Q: What does r2SCAN give for CaRh2B2 (Fddd)?
A: The highest phonon frequency is 796 cm-1, the mean phonon frequency is 312 cm-1, the Debye temperature of the mean phonon frequency is 598 K, the widest phonon gap is 89 cm-1, the zero point energy is 58.0 meV/atom and the isochoric specific heat at 298 K is 0.376 J/(g K).

Task: estimate the r2SCAN result for Na5 O5 Ta1 (C2/c, No. 15) (600 K).
Answer: frequency below which heat is carried (50%) 53 cm-1 and frequency below which heat is carried (90%) 294 cm-1

Q: What does r2SCAN give for VPt (P4/mmm)?
A: The shear modulus is 137 GPa, the Young's modulus is 341 GPa, the Poisson ratio is 0.25, the density is 14.4 g/cm³, the hydrostatic bulk modulus is 222 GPa and the universal anisotropy index is 0.93.

Q: What does r2SCAN give for B2 In1 Ta3 (P6₃/mmc, No. 194)?
A: The colour CIELAB (L*) is 75, the colour CIELAB (a*) is 3, the colour CIELAB (b*) is 3 and the colour CIELAB (C*) is 4.

Q: What does r2SCAN+SOC give for Ba6 S3 Se2 Te1 (C2/m, No. 12)?
A: The undoped Seebeck coefficient (best conducting, 900 K) is -239 μV/K, the undoped Seebeck coefficient (second, 900 K) is -642 μV/K and the undoped Seebeck coefficient (third, 900 K) is -1089 μV/K.

Task: estimate the r2SCAN+rVV10 result for Ge6 Ni6 V1(101̄1) surface (P6/mmm, No. 191) (7.5 Å thick layer) (remark: doubtful: it includes the strain energy of another functional's geometry).
Answer: surface energy 1.61 J/m2

Q: What does r2SCAN give for Mn1 Sc2 Sn2 (C2/m, No. 12)?
A: The states at Fermi level with spin-orbit coupling is 0.43 per eV per atom.

Task: estimate the r2SCAN+D3(BJ) result for Nb1 Pt2 S3 Se3 (Cm, No. 8).
Answer: density 7.234 g/cm³, mean distance to the nearest neighbour 2.423 Å, lattice constant a 18.15 Å, lattice constant b 3.547 Å, lattice constant c 5.821 Å and β of the conventional cell 91.33 °